| Compound | Symmetry | Functional | Result |
|---|---|---|---|
| YPb2TaO6 | Pmm2 | r²SCAN | cell volume V (Z = 1) 156.3 Å³ |
| CsClF6 | R-3m | PBEsol+D3(BJ) | cell volume V (hexagonal axes, 24 atoms) 409.1 Å³ |
| caesium chloride | P6_3/mmc | PBEsol | cell volume V 163.5 Å³; number of formula units Z 2; volume per atom 40.87 Å³ |
| CdZnSeS | Pmn2_1 | r²SCAN | cell volume V 191.9 Å³; number of atoms in the cell 8 |
| CoNiHg2 | P4/mmm | PBEsol | cell volume V (4 atoms) 58.89 Å³; volume per atom 14.72 Å³ |
| Ba2Cu2Cd2S5 | C2/m | r²SCAN | cell volume V (Z = 2) 509.3 Å³; volume per atom 23.15 Å³ |
| TiV3 | P4/nmm | vdW-DF3-opt2 | cell volume V (Z = 2) 112.1 Å³; volume per atom 14.02 Å³ |
| SrSnNbN3 | Pcca | r²SCAN | cell volume V 393.1 Å³; number of formula units Z 4; volume per atom 16.38 Å³ |
| NiBiTe | P3m1 | SevenNet-l3i5 (machine-learned potential) | cell volume V (3 atoms) 73.26 Å³; volume per atom 24.42 Å³ |
| BaGeAs2O8 | C2/m | r²SCAN | cell volume V (24 atoms) 336.7 Å³ |
| D0a NbNi3 | - | LDA | cell volume V 92.56 Å³; number of formula units Z 2 |
| Ba3RhAs3 | C2/m | r²SCAN | cell volume V (Z = 4) 849.2 Å³ |
| Na2CdPbO4 | I-42m | MACE-MPA-0 (machine-learned potential) | cell volume V 279.7 Å³; number of atoms in the cell 16 |
| rock-salt scandium monoselenide | - | vdW-DF-cx | cell volume V (8 atoms) 159.2 Å³; volume per atom 19.89 Å³ |
| MgLa2C2 | I4/mmm | PBEsol | cell volume V 205.7 Å³; number of formula units Z 2; volume per atom 20.57 Å³ |
| CaCu2Al3 | P6/mmm | r²SCAN+SOC | cell volume V (Z = 1) 101.6 Å³ |
| KSn2I5 | I4/mcm | r²SCAN+rVV10 | cell volume V (32 atoms) 1206 Å³ |
| Ba10Mg2Al2OsTa2W3O30 | Immm | r²SCAN+U | cell volume V 1306 Å³; number of formula units Z 2 |
| TaMnIrAl | F-43m | PBEsol | cell volume V (Z = 4) 221.8 Å³ |
| Tl3TaSe2S2 | Fmm2 | r²SCAN+rVV10 | cell volume V (32 atoms) 940.8 Å³; volume per atom 29.40 Å³ |
| Ag2TaSbO6 | C2/m | r²SCAN+rVV10 | cell volume V 236.8 Å³; number of atoms in the cell 20 |
| CaCdSi | P6_3/mmc | vdW-DF3-opt2 | cell volume V 137.0 Å³; number of atoms in the cell 6 |
| ZnAl2 | P-3m1 | rev-vdW-DF2 | cell volume V (3 atoms) 47.91 Å³; volume per atom 15.97 Å³ |
| LaYO2I2 | Imma | vdW-DF-cx | cell volume V (Z = 4) 589.9 Å³ |